Calculated properties

Crystal	Symmetry	Case	Method	Remark	Result
SrGaSbO	P63mc	-	r2SCAN meta-GGA	signs depend on the cell's orientation	second-order nonlinear coefficient d31 -6.47 pm/V; second-order nonlinear coefficient d33 -5.57 pm/V
ZrVF6	Fm-3m	-	r2SCAN+SOC	-	Zr orbital moment for magnetization along the c axis -0.002 Bohr magnetons; V orbital moment for magnetization along the c axis -0.029 Bohr magnetons; Zr orbital moment for magnetization along the a axis 0.000 Bohr magnetons; V orbital moment for magnetization along the a axis -0.029 Bohr magnetons
CaScMo2O8	I-4	-	r2SCAN+U and HSE06	-	highest polar LO phonon frequency 887 1/cm
Cs6Bi4O9	P-1	-	r2SCAN meta-GGA	-	elastic stiffness C44 7.7 GPa; elastic stiffness C55 8.9 GPa; elastic stiffness C66 5.7 GPa; elastic stiffness C14 -2.6 GPa; elastic stiffness C15 0.9 GPa; elastic stiffness C16 -1.1 GPa
NbTaMo4	Cmm2	-	TPSS	-	D(E) averaged from about 0.2 eV below to about 0.2 eV above EF 0.545 states/eV per atom
Ti3ZrIn2C2	P-3m1	-	PET-OMAD-S (machine-learned potential)	-	wavenumber of the lowest-lying optical phonon at the Brillouin zone centre (negative if imaginary) 36.74 1/cm
GeSe monolayer/Os(0001) interface	-	-	r2SCAN+rVV10	the sheet didn't stay whole	unrelaxed work of adhesion 2.15 J/m²; equilibrium interlayer distance deq 2.42 angstrom; WF of the contact 5.45 eV; vacuum level shift on adding the 2D layer -1.25 eV
CaYRhGe2	C2/m	-	r2SCAN meta-GGA	-	principal EFG component Vzz at the Ca site -1.79 ×10²¹ V/m²; EFG asymmetry (Ca) 0.53; Ca quadrupolar coupling magnitude 1.77 MHz; highest nuclear quadrupole resonance frequency of calcium 0.367 MHz; principal EFG component Vzz at the Y site -3.19 ×10²¹ V/m²; EFG asymmetry (Y) 0.69
Ga3AlPSb3	R3m	-	r2SCAN meta-GGA	-	wavenumber of the lowest-lying optical phonon at the Brillouin zone centre (negative if imaginary) 41.91 1/cm
ordered ZnSe0.5S0.5	P-4m2	vanadium substituting for Zn, in the growth limit that most favours this defect	r2SCAN with HSE06 band edges	-	midgap formation energy 1.10 eV
RbHgIrF6	P312	-	r2SCAN meta-GGA	-	calculated SOC-corrected minimum direct gap 0.89 eV
CsBeSb	I4/mmm	-	r2SCAN+rVV10	-	enthalpy of formation -0.20 eV atom⁻¹
Al4C2SeS	I-4	F substituting for Se (F_Se), in the growth limit that most favours this defect	r2SCAN with HSE06 band edges	-	midgap formation energy 1.07 eV
NH4YbP2O7	P21/c	-	r2SCAN meta-GGA	-	calculated smallest direct gap 1.00 eV; calculated band gap with SOC 0.79 eV
cesium calcium bromide	I4/mcm	-	r2SCAN+rVV10	-	cesium 5p occupation number per atom 6.0; DOS-weighted average of E − E_VBM over occupied Cs 5p states -6.41 eV; bromine 4p occupation number per atom 5.8; DOS-weighted average of E − E_VBM over occupied Br 4p states -1.00 eV
Ra2MoO4	Pnma	-	r2SCAN meta-GGA	-	largest atomic magnetic moment 0.75 Bohr magnetons; μ_0M_s 0.00 T; E(lowest non-FM order) − E(FM) -13 meV per magnetic atom
La2AgZn	Pmm2	-	r2SCAN meta-GGA	-	energy width ΔE of the hyperbolic window 0.00 eV; mean imaginary part of the interband dielectric function from 800 to 2500 nm 41
TiW	Pmmn	-	r2SCAN meta-GGA	-	R at λ = 450 nm 50 %; R at λ = 550 nm 52 %; R at λ = 633 nm 54 %; R at λ = 650 nm 55 %
Ti2Pt2Cu	P4/mbm	-	r2SCAN meta-GGA	-	calculated bandgap 0.00 eV
Fr3TiCl6	C2/c	-	r2SCAN+U+rVV10	-	absolute value of the spin moment μS at the Ti site (SOC included) 0.84 Bohr magnetons; total spin magnetization with SOC 1.00 μB per formula unit
AgCuZrS3	Pnma	-	r2SCAN meta-GGA	-	CBM effective mass 0.76 m₀
La7GdO12	I212121	-	r2SCAN meta-GGA	-	La RMS displacement per axis at 298 K 0.072 angstrom; Gd RMS displacement per axis at 298 K 0.069 angstrom; O RMS displacement per axis at 298 K 0.089 angstrom
GeSbTe3	R-3	atomically thin sheet, 1-layer slab	rVV10	-	cleaving energy 0.39 J/m²
I4/mcm CuAl2(101) on Fm-3m RbCl(100)	-	-	r2SCAN+rVV10	this method failed a lab check: work of separation	interfacial work of separation 0.274 J/m²